First-principles data

Zr6RuSi2 (P-62m); SevenNet-l3i5 (machine-learned potential); lowest optical phonon at the zone centre (negative if imaginary): 98.52 cm⁻¹
PbBiO2(NO3) (Cm); DFT-HSE06; theoretical least direct gap: 3.23 eV; theoretical band gap with spin-orbit coupling: 3.13 eV; theoretical least direct gap with spin-orbit coupling: 3.13 eV
BaCu2P4 (Fddd), Ba and Cu on each other's sites, charge: 0; DFT-r2SCAN; energy to exchange two nearby atoms: 4.29 eV
Ga7BN8 (Cm); DFT-r2SCAN; mean electron mass: 0.24 electron masses
Zn3SeS2 (Cc), S vacancy, Wyckoff site 4a, x = 0.39, y = 0.25, z = 0.63; r²SCAN with HSE06 band edges (remark: further charges may be stable); emission width at 300 K (electron capture at charge +1): 0.59 eV
Cu3VTe3S (R3m); DFT-r2SCAN; largest shear thickness coupling k2: 1.1 %; largest clamped film e31f: 0.19 C/m²; largest harvesting figure: 0.41 GPa
AuIrF6 (P-1); r²SCAN+rVV10; hole mass within layers: 2.7 m_e; hole density of states mass: 8.9 m_e; effective density of valence states at 300 K: 6.7e+20 per cm³; distance to the next valence band of its spin: 0.22 eV; distance to the valence top of the other spin: 0.01 eV
BaGe(BO3)2 (R-3); DFT-r2SCAN; electronic permittivity: 3.10; ionic permittivity: 6.64; refractive index: 1.76; birefringence: 0.091; reflectance below the gap: 0.076; electronic polarisability: 11.5 Å³ per formula unit